DFT-r2SCAN gives Hf3PtAl3Si2 (space group P-62m, No. 189) a bare Drude plasma energy of 3.27 eV, a minimum Drude plasma frequency over polarization directions of 2.61 eV, an energy of the lowest plasmon mode of 18.27 eV, a solar absorptance of an opaque sample of 44 %, a daylight transmittance of a 10 nm film of 19 % and a hyperbolic bandwidth of 0.00 eV.

r²SCAN+rVV10 gives K4NaCuAs2 (space group P63/mmc) an electric field gradient V_zz at Na of 0.54 ×10²¹ V/m², an asymmetry parameter of the electric field gradient at Na of 0.00, a Na quadrupolar coupling constant C_Q (absolute value) of 1.36 MHz, a position of the highest-frequency peak in the sodium NQR spectrum of 0.678 MHz, an electric field gradient V_zz at Cu of -8.16 ×10²¹ V/m² and an asymmetry parameter of the electric field gradient at Cu of 0.00.

DFT-r2SCAN gives CaMg2Pd2Sn2 (space group R-3m, No. 166) a Ca 3d partial density of states at the Fermi level per eV per Ca atom of 0.28, a Pd 4d partial density of states at the Fermi level per eV per Pd atom of 0.33, a Sn 5s partial density of states at the Fermi level per eV per Sn atom of 0.026 and a Sn 5p partial density of states at the Fermi level per eV per Sn atom of 0.88.

r²SCAN+rVV10 gives a Ru4Si3 (001)/PbS (100) stack a shortest interfacial contact distance of 2.17 angstrom and a dipole potential step across the interface of 0.588 eV.

r²SCAN+U+rVV10 gives NaFe2I8 (space group C2/m) a size of the spin moment per iron atom with spin-orbit interaction included of 3.78 μ_B.

DFT-r2SCAN gives ordered Na2Ba0.25Sr0.75 (space group P3m1, No. 156) a mean Bader charge on barium atoms of 0.52 e.

DFT-r2SCAN gives Mg4HfNb3N8 (space group R-3m, No. 166) a hyperbolic bandwidth of 0.58 eV and an avg. Im ε_inter for λ from 800 to 2500 nm of 4.3.

r²SCAN+rVV10 gives the V (110)/K-terminated KMgF3 (001) (cubic perovskite type) interface an interfacial spacing d of 2.57 angstrom.